Calculated properties

Calculations on Rb₂LiAlBi₂ in Ibam with r²SCAN shifted to the HSE06 gap+SOC yield a long-wavelength refractive index of 3.11, an electronic dielectric constant of 9.69, an index of refraction n for 589 nm light of 3.52, a long-wavelength Δn of 0.350, a Δn(589 nm) of 0.421 and a photon energy hν at the 1 per micron onset of direct absorption of 0.66 eV.
Calculations on Ti₆Ga₂As in P6̄2m with r²SCAN yield a DOS near E_F (about ±0.2 eV) of 0.736 states/eV per atom.
Calculations on Y₃Li₄Ge₄ in Immm with r²SCAN yield a ρ_calc of 4.716 g cm⁻³, a nearest-neighbor distance averaged over all atoms of 2.683 Å, a lattice parameter along the a axis of 4.304 Å, a cell parameter along the b axis of 6.694 Å, a cell parameter along the c axis of 14.30 Å and an average distance from the Li site to its 5 nearest neighbors of 2.586 Å.
With r²SCAN+rVV10, we obtain for LaInBi3 in P21/m a lanthanum electric field gradient (V_zz) of 3.33 ×10²¹ V/m², a lanthanum electric field gradient (EFG) asymmetry parameter of 0.76, a magnitude of e²qQ/h at the La site of 16.6 MHz, a maximum lanthanum nuclear quadrupole resonance (NQR) frequency of 3.34 MHz, an indium electric field gradient (V_zz) of 7.22 ×10²¹ V/m² and an indium electric field gradient (EFG) asymmetry parameter of 0.69.
With r²SCAN, we obtain for the (101̄2) surface plane of PbNb₂O₆ in P3̄ (remark: perhaps lowered by a distortion) a surface energy of 0.5 J m-2.
With r²SCAN, we obtain for LiDyO2 in Pnma a bulk modulus −V(∂P/∂V) of 130 GPa.
With r²SCAN and PBEsol+U, we obtain for FeCr₂Se₄ in C2/m a highest polar longitudinal optical phonon frequency of 287 cm-1.
Calculations on Ba₂ZnF₆ in P3̄m1 with WC yield an average electron effective mass of 0.48 m0.
With r²SCAN, we obtain for MgHfF₆ in Fm3̄m a convex hull distance ΔE_hull of 0.0 meV atom⁻¹, a cohesive energy of 5.66 eV atom⁻¹, a ρ_calc of 4.18 g cm⁻³ and a DFT+SOC formation energy of -3.993 eV atom⁻¹.
Calculations on CaIrGaSn in Amm2 with r²SCAN yield an Im ε_inter at ħω = 3 eV of 10 and an Im ε_inter at ħω = 5 eV of 7.1.
With r²SCAN+rVV10, we obtain for Rb₂GeOSe₂ in P1̄ a hole effective mass m_h* at 21° from the b* axis of 1.2 m0, a hole mass 17° off the a-axis of 5.0 m0 and a hole effective mass at 16° from the normal to the ab plane of 7.2 m0.
With vdW-DF, we obtain for Cd₂HgS₂Se in Imm2 (remark: doubtful: the gap is so narrow that the bands may be inverted) a reciprocal of the direction-averaged inverse hole effective mass of 0.112 m0.
Calculations on BiScTeO₆ in P3̄1c with r²SCAN yield an average electron effective mass of 0.57 m0.
With r²SCAN+rVV10 with HSE06 band edges, we obtain for N at the O position in PtOF₂ in Pca2₁ a number of unpaired spins in charge state 0 of 1.
With r²SCAN+rVV10, we obtain for CoAl(110) deposited on fluorite-structured SrF₂(111) a metal–substrate distance of 2.18 Å.
Calculations on CeEuN₂ in R3̄m with HSE yield a calculated bandgap E_g for a single spin orientation of 1.89 eV.
With r²SCAN+rVV10, we obtain for La₆GeSe₂S₃ in C2/m a germanium electric field gradient (V_zz) of 0.83 ×10²¹ V/m², a germanium electric field gradient (EFG) asymmetry parameter of 0.44, a magnitude of e²qQ/h at the Ge site of 3.92 MHz, a maximum germanium nuclear quadrupole resonance (NQR) frequency of 0.643 MHz, a selenium electric field gradient (V_zz) of -1.27 ×10²¹ V/m² and a selenium electric field gradient (EFG) asymmetry parameter of 0.57.
With r²SCAN, we obtain for AgAu₂Al₂ in P1̄ an optical dielectric constant (real part, 633 nm) of -7.0 and a dielectric loss factor ε″ at 633 nm wavelength of 25.
Calculations on Mo₃Ge in contact with Cd₂SeTe(110) with r²SCAN yield an interfacial energy σ of 1.58 J m-2.
Calculations on CsTiSe₂S in P1̄ with r²SCAN+rVV10 yield a calculated energy gap of 1.1 eV.
With r²SCAN, we obtain for La₃NbO₄Se₂F₂ in Pnma a convex hull distance ΔE_hull of 0.0 meV atom⁻¹, a cohesive energy of 6.43 eV atom⁻¹ and a ρ_calc of 6.18 g cm⁻³.
Calculations on CdC₆O₄Cl₂·3H₂O in C2/c with r²SCAN+rVV10 yield an electron effective mass along a direction 7° from the reciprocal axis c* of 2.3 m0, an effective mass m_n* for electrons 7° away from the a axis of 10 m0 and an electron effective mass m_e* along the b direction of 22 m0.
With optB88-vdW, we obtain for TiVWSi₆ in Fmm2 a DOS near E_F (about ±0.2 eV) of 0.307 states/eV per atom.
With r²SCAN, we obtain for Mg₆AgIn₂ in C2/m an Im ε_inter at ħω = 3 eV of 5.0 and an Im ε_inter at ħω = 5 eV of 1.1.